Computed values

[r2SCAN+rVV10] C₁₂H₁₄N₄O₆Zn in P1̄, No. 2: unit cell volume = 340.0 Å³, number of atoms in the cell = 37
[PW91] Ru: unit-cell volume = 27.69 Å³, number of atoms in the cell = 2
[DFT-HSE06] Na₄O₄Si in P4̄3n, No. 218: unit cell volume (72 atoms) = 877.7 Å³, volume per atom = 12.19 Å³
[HISS+SOC] Ba₂IrNZn in P4/mmm, No. 123: volume of the unit cell = 126.7 Å³, number of atoms in the cell = 5, volume per atom = 25.34 Å³
[DFT-r2SCAN] Cs₃Eu₄Mo₈O₃₂Yb in P1, No. 1: volume of the conventional unit cell (Z = 1) = 768.0 Å³, volume per atom = 16.00 Å³
[r2SCAN+rVV10] zinc-blende CSn in F4̄3m, No. 216: volume of the unit cell (Z = 4) = 128.0 Å³
[r2SCAN+D3(BJ)] BaInO2I in Cmcm: cell volume (20 atoms) = 508.7 Å³
[SOGGA11] Al₆CoNi₂PtRu₂ in I4mm, No. 107: unit-cell volume (Z = 2) = 315.9 Å³
[PET-MAD-S 1.6 (machine-learned potential)] CdH₄Pb in P4/mmm, No. 123: cell volume V = 73.87 Å³, number of atoms in the cell = 6
[rVV10] RhC₆N₆H₃ in P3̄1m, No. 162 (remark: doubtful: it relaxed to a cell whose proportions differ from the given one's by over 8%): unit cell volume (Z = 1) = 218.7 Å³
[DFT-r2SCAN] Mn₂Sb₃V in P6₃/mcm, No. 193: unit-cell volume = 261.2 Å³, number of formula units Z = 2, volume per atom = 21.77 Å³
[DFT-r2SCAN] Al₈Cu₂RhTi in P422, No. 89: conventional cell volume = 185.6 Å³, number of atoms in the cell = 12
[PET-OMat-S (machine-learned potential)] PbTa₂ in I4/mmm, No. 139: unit cell volume = 121.1 Å³, number of formula units Z = 2
[r2SCANh] chalcopyrite AgGaSe2 in I-42d: volume of the conventional unit cell (Z = 4) = 396.8 Å³
[r2SCAN+rVV10] Cs₃K₇Sn₄Te₁₇Zn₄ in R3m, No. 160: unit cell volume (hexagonal axes) = 4182 Å³, number of atoms in the cell = 105
[DFT-HSE06] BaSi₃Zn in I4̄m2, No. 119: cell volume V = 205.0 Å³, number of formula units Z = 2